Simulation summary

With r2SCAN+U, we obtain for MnLi2P4O12 (space group Pnma, #62) a volume of the unit cell of 886.9 Å³ and a number of formula units Z of 4.

With r²SCAN, we obtain for AlPd5 (space group Cmmm, #65) a volume of the unit cell of 175.5 Å³ and a number of atoms in the cell of 12.

Calculations on V2MoCr (space group Fm-3m) with PET-OMAD-S (machine-learned potential) yield a volume of the unit cell of 207.6 Å³ and a number of formula units Z of 4.

Calculations on C3H9ClOPdS (space group P2_1/c, #14) with r2SCAN+rVV10 yield a volume of the unit cell of 666.2 Å³, a number of formula units Z of 4 and a volume per atom of 10.41 Å³.

Calculations on Cs3AsF7 (space group P4/mbm, #127) with r2SCAN+rVV10 yield a volume of the unit cell (Z = 2) of 435.4 Å³.

Calculations on zinc-blende aluminium arsenide (space group F-43m, #216) with LAK yield a volume of the unit cell of 188.3 Å³, a number of atoms in the cell of 8 and a volume per atom of 23.54 Å³.

With r2SCAN+rVV10, we obtain for Li4BaCd (space group P4/nmm) a volume of the unit cell of 318.8 Å³ and a number of atoms in the cell of 12.

With r²SCAN, we obtain for Sc3Zr3VBi2 (space group P-62m) a volume of the unit cell (Z = 1) of 205.5 Å³.

With PET-OMat-S (machine-learned potential), we obtain for Ga6InP4Sb3 (space group Cm, #8) a volume of the unit cell of 705.4 Å³ and a number of atoms in the cell of 28.

With r²SCAN, we obtain for AlZnCu2 (space group Pmm2, #25) a volume of the unit cell (Z = 1) of 51.40 Å³.

Calculations on β-stannous selenide (space group Cmcm, #63) with LDA yield a volume of the unit cell (Z = 4) of 201.1 Å³.

With r²SCAN, we obtain for Li4Ga3H16B (space group Cm, #8) a volume of the unit cell (Z = 2) of 505.0 Å³ and a volume per atom of 10.52 Å³.